First-principles data

With r²SCAN, we obtain for gallium sitting on germanium or silicon sites where the SiO2 layer meets the underlying Si0.75Ge0.25(001) (areal density 0.83 × 10¹⁴ cm⁻²) (remark: a nearly equal site gives another shift; includes band bending; an idealized interface; this method failed its lab check) a potential step from the dopant (rise of SiO2's bands against Si0.75Ge0.25's) of 0.22 eV.

With r²SCAN, we obtain for La in place of Si at the interface of SiO2 on Si(001), graded model (0.42×10¹⁴ per cm²) (remark: a nearly equal site gives another shift; includes band bending; an idealized interface; this method failed its lab check) a potential step from the dopant (rise of SiO2's bands against Si's) of -0.38 eV.